First-principles data

formula  symmetry  theory  result
Hf4CrN4  I4/m  BEEF-vdW  unit cell volume (18 atoms) 218.4 Å³
calcium lead hafnium oxide CaPbHf$_2$O$_6$  P4/mmm  GGA-PBEsol  volume of the unit cell (10 atoms) 136.2 Å³
C$_{34}$H$_{20}$F$_4$O$_2$  P$\bar{1}$  r2SCAN+D3(BJ)  unit cell volume (Z = 1) 583.3 Å³
Co4Pd3  R-3m  r²SCAN  cell volume V (hexagonal axes) 267.8 Å³; number of formula units Z 3; volume per atom 12.75 Å³
scandium telluride Sc$_2$Te$_3$  R$\bar{3}$c  MACE-MPA-0 (machine-learned potential)  unit cell volume (hexagonal axes, Z = 6) 915.9 Å³; volume per atom 30.53 Å³
BaSrTe2  P4/mmm  LDA  volume of the unit cell 151.6 Å³; number of formula units Z 1
cubic ZrBaO$_3$  Pm$\bar{3}$m  PET-OMat-S (machine-learned potential)  volume of the conventional unit cell 75.94 Å³; number of atoms in the cell 5
MoNbPd$_4$ intermetallic  Pmmm  PET-OMAD-S (machine-learned potential)  cell volume 89.32 Å³; number of atoms in the cell 6
MgZnO2  R-3m  rSCAN  unit-cell volume (hexagonal axes) 113.5 Å³; number of formula units Z 3
LaBiAl2O6  P-3m1  GGA-PBE  volume of the conventional unit cell 135.0 Å³; number of formula units Z 1
PrCrTeO₆  P-31c  r2SCAN+U  unit cell volume (18 atoms) 238.1 Å³
barium copper silicide BaCuSi$_2$  Cmcm  GAM  volume of the conventional unit cell 330.5 Å³; number of atoms in the cell 16; volume per atom 20.66 Å³